Computed values

[mBEEF] ScAgGa in P-6m2: conventional cell volume = 56.42 Å³, number of atoms in the cell = 3
[DFT-r2SCAN] LaTiNbO₆ in No. 14: unit-cell volume (Z = 4) = 454.0 Å³
[PET-MAD-S 1.6 (machine-learned potential)] Ti₉Nb in No. 187: unit cell volume = 175.9 Å³, number of formula units Z = 1
[vdW-DF2] CdMgSe₂ in No. 59: cell volume V (8 atoms) = 244.9 Å³
[DFT-r2SCAN] Cr₄CN₃ in No. 187: volume of the conventional unit cell = 64.48 Å³, number of atoms in the cell = 8, volume per atom = 8.060 Å³
[HISS] ZrCo₃B in No. 221: cell volume V = 54.55 Å³, number of atoms in the cell = 5
[DFT-PBEsol] rock-salt RbF in Fm-3m: conventional cell volume = 176.4 Å³, number of formula units Z = 4
[DFT-PBEsol] AuBiO₄ in No. 82: volume of the conventional unit cell (12 atoms) = 190.2 Å³
[DFT-HSE06] CoNiCu₄ in No. 123 (remark: doubtful): unit-cell volume (Z = 1) = 71.46 Å³, volume per atom = 11.91 Å³
[DFT-PBEsol] Fe₃As in No. 194: cell volume (Z = 2) = 91.69 Å³, volume per atom = 11.46 Å³
[DFT-r2SCAN] Ti₆ON₅ in No. 12: conventional cell volume = 229.2 Å³, number of atoms in the cell = 24
[DFT-PBEsol] Ag₂CuSbTe₄ in No. 121: unit cell volume = 484.6 Å³, number of atoms in the cell = 16, volume per atom = 30.29 Å³
[HISS] Y₂Sc₂Si₂N in No. 139: conventional cell volume = 274.1 Å³, number of atoms in the cell = 14, volume per atom = 19.58 Å³
[DFT-PBEsol] Ba3SiO in Imma: volume of the unit cell = 590.2 Å³, number of atoms in the cell = 20
[r²SCAN+rVV10] In₅AlI₈ in No. 216: cell volume = 2575 Å³, number of formula units Z = 4
[DFT-r2SCAN] TiVN₂ in No. 166: conventional cell volume (hexagonal axes) = 108.9 Å³, number of formula units Z = 3
[DFT-r2SCAN] RbCu₄S₃ in No. 123: volume of the unit cell (Z = 1) = 143.6 Å³, volume per atom = 17.95 Å³
[DFT-r2SCAN] Cu2SiSeTe2 in Cmc21: cell volume V = 579.6 Å³, number of formula units Z = 4
[r²SCAN0] SrSiF6 in R-3m: conventional cell volume (hexagonal axes, Z = 3) = 274.8 Å³
[DFT-r2SCAN] Cu2Pa4O11 in C2/c: unit cell volume = 1083 Å³, number of atoms in the cell = 68
[r²SCAN+rVV10] CsCaYBr₆ in No. 163: unit cell volume (18 atoms) = 725.9 Å³
[DFT-r2SCAN] ZrB3 in R-3m: unit cell volume (hexagonal axes) = 265.9 Å³, number of atoms in the cell = 24
[SevenNet-0 (machine-learned potential)] Pb₃TeSeI₂ in No. 8: volume of the conventional unit cell (14 atoms) = 565.7 Å³
[MACE-MPA-0 (machine-learned potential)] Ta₁₁Cr in No. 65: cell volume (Z = 2) = 423.2 Å³